Ni2SbTe2 [#194]; r²SCAN+rVV10; bare Drude plasma energy: 3.65 eV; minimum unscreened plasma energy over polarizations: 2.62 eV; lowest plasmon energy: 18.20 eV; −ε1/ε2 at 633 nm: 0.07; solar absorptance αs (opaque): 41 %; daylight transmission at 10 nm thickness: 21 %
KHfS2F [#11], S-on-F antisite defect; HSE06; transition level ε(+3/+1) measured from the VBM: 0.25 eV; transition level ε(+3/+1) measured down from the CBM: 2.50 eV; transition level ε(+1/-1) measured from the VBM: 1.77 eV; transition level ε(+1/-1) measured down from the CBM: 0.97 eV
Ca6Fe2O [Fm-3m]; PBEsol; electronic DOS in a window of about ±0.2 eV centered on the Fermi energy: 1.937 states/eV per atom; spin polarization near EF: -67.31 %; modulus of rigidity (Hill average): 14.45 GPa; isotropic Young's modulus in the Voigt–Reuss–Hill (VRH) scheme: 37.94 GPa; elastic modulus C11: 43.09 GPa; elastic modulus C12: 29.09 GPa
Ca3Al2As4 [#15]; r²SCAN; average volume per atom: 24.2 A^3/atom
Ca3Zn2In2 [Cmmm]; r²SCAN; elastic stiffness C11: 61.2 GPa; elastic stiffness C12: 33.3 GPa; elastic stiffness C13: 34.6 GPa; elastic stiffness C22: 62.5 GPa; elastic stiffness C23: 24.7 GPa; elastic stiffness C33: 48.8 GPa
BaBiAlS4 [#11]; r²SCAN + spin-orbit coupling; undoped electrical conductivity over relaxation time along the best-conducting direction at 900 K: 0.00023 ×10¹⁸ per Ω m s; undoped conductivity-to-relaxation-time ratio in the second most conductive principal direction at 900 K: 6.6e-05 ×10¹⁸ per Ω m s; relaxation-time-normalized conductivity at 900 K (undoped, third-highest principal value): 3.1e-05 ×10¹⁸ per Ω m s
Ca3AsP [#14]; r²SCAN+rVV10; elastic stiffness C44: 25.4 GPa; elastic stiffness C55: 22.5 GPa; elastic stiffness C66: 26.3 GPa; elastic stiffness C15: 1.7 GPa; elastic stiffness C25: -1.7 GPa; elastic stiffness C35: -5.7 GPa
MnZrSe4 [C2/m], at 600 K; r²SCAN+rVV10 (remark: metallic, and in good metals electrons carry most of the heat; the lattice part leaves out scattering by electrons, so may be too high); κL ∥ a (within one 100 nm grain): 0.69 W/(m·K); lattice thermal conductivity along the b axis within a single 100 nm grain: 2.7 W/(m·K); single-grain lattice thermal conductivity κl (c axis, 100 nm grain): 1.6 W/(m·K)
α-AlAsO4, +1.5% (0001) biaxial strain, out-of-plane dimension fixed; HSE06+BSE; binding energy of the lowest Q = 0 exciton: 1.539 eV; first bright exciton energy EX: 5.184 eV; refractive index n at 589 nm with electron-hole interaction: 1.648 [expt.: unstrained AlAsO4 (trigonal, P3121): refractive index = 1.596 (at 589.6 nm)]
CaCu4Ga6 [P-6m2]; r²SCAN; bare plasma frequency ωpl: 5.35 eV; RMS Fermi velocity: 7.48 ×10⁵ m/s; electrical resistivity times electron MFP: 14.6 ×10⁻¹⁶ Ω m²; smallest intraband plasma frequency: 4.92 eV; ħω_p (max): 6.12 eV; resistivity–mean free path product along the best axis: 12.2 ×10⁻¹⁶ Ω m²
amorphous La0.92Hf0.08O1.54; r²SCAN+rVV10 (remark: a learned potential made the glass); density: 6.48 g cm⁻³
Y6Zn2S [P21/c]; r²SCAN; principal EFG component Vzz at the Zn site: 3.43 ×10²¹ V/m²; asymmetry parameter of the electric field gradient at Zn: 0.86; Zn quadrupolar coupling magnitude: 10.1 MHz; highest pure quadrupole resonance frequency of zinc: 2.74 MHz; principal EFG component Vzz at the S site: -0.95 ×10²¹ V/m²; asymmetry parameter of the electric field gradient at S: 0.63